{"compound": "fergusonite LuO4Ta", "space_group": "C2/c, No. 15", "method": "DFT-PBEsol", "unit cell volume (24 atoms) [Å³]": 282.2, "volume per atom [Å³]": 11.76}
{"compound": "BLi", "space_group": "P6_3/mmc, No. 194", "method": "DFT-r2SCAN", "volume of the conventional unit cell (Z = 2) [Å³]": 43.44}
{"compound": "Mo2N", "space_group": "R-3m, No. 166", "method": "LAK", "cell volume (hexagonal axes, Z = 3) [Å³]": 111.4}
{"compound": "Mo6W", "space_group": "C2/m, No. 12", "method": "PET-MAD-S 1.6 (machine-learned potential)", "volume of the unit cell (14 atoms) [Å³]": 221.9}
{"compound": "ordered Hf0.75Zr0.25N", "space_group": "Cmmm, No. 65", "method": "MACE-MPA-0 (machine-learned potential)", "unit cell volume [Å³]": 188.7, "number of atoms in the cell": 16}
{"compound": "Ca3Sn", "space_group": "Pm-3m, No. 221", "method": "DFT-r2SCAN", "unit cell volume (4 atoms) [Å³]": 125.0}
{"compound": "Nb2Ti", "space_group": "I4/mmm, No. 139", "method": "r2SCAN+SOC", "unit cell volume (6 atoms) [Å³]": 106.1}
{"compound": "Ca2MgO7Si2", "space_group": "P-42_1m, No. 113", "method": "PBE+D3", "unit cell volume (Z = 2) [Å³]": 306.5}
{"compound": "Bi", "space_group": "P4/nmm, No. 129", "method": "r2SCAN+rVV10", "remark": "doubtful", "volume of the conventional unit cell [Å³]": 67.98, "number of atoms in the cell": 2}
{"compound": "rhombohedral FOTm", "method": "DFT-r2SCAN", "volume of the unit cell (hexagonal axes) [Å³]": 222.5, "number of atoms in the cell": 18, "volume per atom [Å³]": 12.36}
{"compound": "InPdSc", "space_group": "P-62m, No. 189", "method": "DFT-r2SCAN", "unit-cell volume [Å³]": 174.2, "number of formula units Z": 3}
{"compound": "As2Ga3InP2", "space_group": "Amm2, No. 38", "method": "DFT-r2SCAN", "conventional cell volume [Å³]": 365.5, "number of formula units Z": 2}